Simulation summary

## Ti3N4 (space group Pnma)
r2SCAN+SOC results
remark: doubtful: it includes the strain energy of another functional's geometry
E<sub>f</sub>: -1.59 eV atom⁻¹

## CaTe<sub>2</sub>O<sub>5</sub> (space group #14)
HSE06, corrected for spin-orbit coupling results
E<sub>f</sub>: -1.61 eV atom⁻¹

## TlPrS<sub>2</sub> (space group #166)
MACE-MPA-0 (machine-learned potential) results
E<sub>f</sub>: -1.45 eV atom⁻¹

## SrCaMgAsSb (space group Cmc21)
MS1 results
E<sub>f</sub>: -1.05 eV atom⁻¹

## La<sub>2</sub>Pt<sub>3</sub>InGe<sub>4</sub> (space group #115)
r2SCAN results
E<sub>f</sub>: -0.93 eV atom⁻¹

## Ca4Au2AsP (space group P2/m)
r2SCAN results
E<sub>f</sub>: -1.05 eV atom⁻¹

## Hf6Zn23Si (space group Fm-3m)
r2SCAN results
E<sub>f</sub>: -0.26 eV atom⁻¹

## LiLuC<sub>2</sub>O<sub>6</sub> (space group #148)
SevenNet-0 (machine-learned potential) results
E<sub>f</sub>: -2.21 eV atom⁻¹